| crystal | symmetry | method | result |
|---|---|---|---|
| Na2Sn2Ge2O7 | P-3, trigonal | r²SCAN + SOC | spin splitting ΔE_VB 0.00 meV; k-linear spin-splitting coefficient of the valence band 0.00 eV Å; CB spin splitting 0.00 meV; spin-splitting parameter α of the conduction band 0.00 eV Å |
| NaAlNb(PO4)3 | R3c | r²SCAN + SOC | spin splitting ΔE_VB 0.00 meV; CB spin splitting 0.00 meV |
| C12H10Cl2N2O6 | P-1 | r²SCAN + SOC | spin splitting ΔE_VB 0.00 meV; k-linear spin-splitting coefficient of the valence band 0.00 eV Å; CB spin splitting 0.00 meV; spin-splitting parameter α of the conduction band 0.00 eV Å |
| GaSiSe3 | C2/m | r²SCAN + SOC | spin splitting ΔE_VB 0.00 meV; k-linear spin-splitting coefficient of the valence band 0.00 eV Å; CB spin splitting 0.00 meV; spin-splitting parameter α of the conduction band 0.00 eV Å |
| TlPbSCl | P3m1 | r²SCAN + SOC | spin splitting ΔE_VB 11 meV; k-linear spin-splitting coefficient of the valence band 0.23 eV Å; CB spin splitting 410 meV |
| C16H10F10KNO | P-1, triclinic | r²SCAN + SOC | spin splitting ΔE_VB 0.00 meV; k-linear spin-splitting coefficient of the valence band 0.00 eV Å; CB spin splitting 0.00 meV; spin-splitting parameter α of the conduction band 0.00 eV Å |
| C18H14ClN3O3 | P-1, triclinic | r²SCAN + SOC | spin splitting ΔE_VB 0.00 meV; k-linear spin-splitting coefficient of the valence band 0.00 eV Å; CB spin splitting 0.00 meV; spin-splitting parameter α of the conduction band 0.00 eV Å |
| CuS2Br | P21/c, monoclinic | r²SCAN + SOC | spin splitting ΔE_VB 0.00 meV; k-linear spin-splitting coefficient of the valence band 0.00 eV Å; CB spin splitting 0.00 meV; spin-splitting parameter α of the conduction band 0.00 eV Å |
| NaTlCl2 | R-3m, rhombohedral | r²SCAN + SOC | spin splitting ΔE_VB 0.00 meV; k-linear spin-splitting coefficient of the valence band 0.00 eV Å; CB spin splitting 0.00 meV; spin-splitting parameter α of the conduction band 0.00 eV Å |
| C11H11ClN2O2S | P-1, triclinic | r²SCAN + SOC | spin splitting ΔE_VB 0.00 meV; k-linear spin-splitting coefficient of the valence band 0.00 eV Å; CB spin splitting 0.00 meV; spin-splitting parameter α of the conduction band 0.00 eV Å |
| Ag3TeS3Br | R3m, rhombohedral | r²SCAN + SOC | spin splitting ΔE_VB 0.00 meV; k-linear spin-splitting coefficient of the valence band 0.05 eV Å; CB spin splitting 10 meV; spin-splitting parameter α of the conduction band 0.30 eV Å |
| Cs2SrPbBr6 | P4/mmm, tetragonal | r²SCAN + SOC | spin splitting ΔE_VB 0.00 meV; k-linear spin-splitting coefficient of the valence band 0.00 eV Å; CB spin splitting 0.00 meV; spin-splitting parameter α of the conduction band 0.00 eV Å |
| ZrSn2F8 | C2/m, monoclinic | r²SCAN + SOC | spin splitting ΔE_VB 0.00 meV; k-linear spin-splitting coefficient of the valence band 0.00 eV Å; CB spin splitting 0.00 meV; spin-splitting parameter α of the conduction band 0.00 eV Å |
| Ca6VN5 | P63/mcm, hexagonal | r²SCAN + SOC | spin splitting ΔE_VB 0.00 meV; k-linear spin-splitting coefficient of the valence band 0.00 eV Å; CB spin splitting 0.00 meV; spin-splitting parameter α of the conduction band 0.00 eV Å |
| Ag(NH3)CN | Pbcm, orthorhombic | r²SCAN + SOC | spin splitting ΔE_VB 0.00 meV; k-linear spin-splitting coefficient of the valence band 0.00 eV Å; CB spin splitting 0.00 meV; spin-splitting parameter α of the conduction band 0.00 eV Å |
| RbTlPdCl4 | Pmmm, orthorhombic | r²SCAN + SOC | spin splitting ΔE_VB 0.00 meV; k-linear spin-splitting coefficient of the valence band 0.00 eV Å; CB spin splitting 0.00 meV; spin-splitting parameter α of the conduction band 0.00 eV Å |